DFT results

Compound	Symmetry	Case	Theory	Result
Sc6Ge2SbS3	C2/m	-	r²SCAN	permittivity at 633 nm (ε1) 6.4; permittivity at 633 nm (ε2) 14
C₉H₁₅CoNO₇P₂	Cc, No. 9	-	r2SCAN+rVV10	field gradient Vzz (N) -9.56 ×10²¹ V/m²; field gradient's asymmetry (N) 0.10; quadrupole coupling size (N) 4.73 MHz; highest NQR line (N) 3.66 MHz; field gradient Vzz (Co) -9.99 ×10²¹ V/m²; field gradient's asymmetry (Co) 0.37
Zr₂MoAu	Fm3̄m, No. 225	-	MS2	formation energy -0.30 eV/atom
Rb₂PdI₂Cl₄	I4/mmm, No. 139	-	r2SCAN+rVV10	field gradient Vzz (Rb) 1.45 ×10²¹ V/m²; field gradient's asymmetry (Rb) 0.00; quadrupole coupling size (Rb) 4.69 MHz; highest NQR line (Rb) 2.34 MHz; field gradient Vzz (I) 120 ×10²¹ V/m²; field gradient's asymmetry (I) 0.00
Hf₂NiAu	P4mm, No. 99	at the lattice parameters of Ti₂NiAu	PBEsol	resistivity from phonons at 300 K (in the basal plane) 12.04 μΩ cm; resistivity from phonons at 300 K (along c) 13.80 μΩ cm; electron-phonon coupling constant λ 0.240; electrons' mean free path at 300 K 10.37 nm
FeNi₃Al₄	Im3̄m, No. 229	double counting: fixed, kelvin: 600	PBEsol+DMFT at 600 K with a fixed double counting, paramagnetic	paramagnet's gap by DMFT 0.0 eV; mass enhancement by DMFT 1.60; electronic heat capacity coefficient γ by DMFT, per formula unit 18.7 mJ/(mol K²); paramagnet's largest lasting local moment along one axis by DMFT 0.60 μB; largest instantaneous local moment along one axis by DMFT 1.71 μB
CaIn(BO₃)₂	R3̄, No. 148	-	r²SCAN	shear modulus 46.6 GPa; Young's modulus 123 GPa; Poisson ratio 0.32; density 3.92 g/cm³; hydrostatic bulk modulus 106 GPa; universal anisotropy index 1.2
Rb₂UNbO₆	Fm3̄m, No. 225	-	r2SCAN+U	electron density of states mass 9.5 m_e; effective density of conduction states at 300 K 7.4e+20 per cm³; distance to the next conduction band of its spin 0.00 eV; hole density of states mass 37 m_e; effective density of valence states at 300 K 5.7e+21 per cm³; distance to the next valence band of its spin 0.75 eV
KInSi₂O₆	C2/c, No. 15	-	r2SCAN shifted to the HSE06 gap	refractive index at long wavelengths 1.67; electronic permittivity 2.80; refractive index at 589 nm 1.69; birefringence at long wavelengths 0.024; birefringence at 589 nm 0.024; Abbe number 65
LaY₉Sc₂	P4/mmm, No. 123	-	r²SCAN	log moment slope with log volume 1.75; hydrostatic bulk modulus 38.1 GPa
La₂CdO₂	I4/mmm, No. 139	-	vdW-DF-cx	elastic constant C33 78.65 GPa; elastic constant C44 20.38 GPa; Poisson's ratio (Hill average) 0.299; longitudinal speed of sound in a polycrystal 3.990 km/s; transverse speed of sound in a polycrystal 2.138 km/s; elastic Debye temperature 253.2 K
PdAu₃	I4/mmm, No. 139	-	N12	volume 16.6 Å³/atom
NaLi3Rh2O6	C2/m	-	r²SCAN	states at the Fermi level 0.30 per eV per atom
Li4MnSiO6	C2	-	r2SCAN+U	energy above hull 35 meV/atom; density 3.63 g/cm³
HfAuZn₂	P4/mmm, No. 123	-	r²SCAN	colour CIELAB (L*) 77; colour CIELAB (a*) 4; colour CIELAB (b*) 11; colour CIELAB (C*) 11
NbO2	P-1	at 300 K	r²SCAN	median speed (heat carriers along the best direction) 2.9 km/s; median lifetime (heat carriers along the best direction) 8.6 ps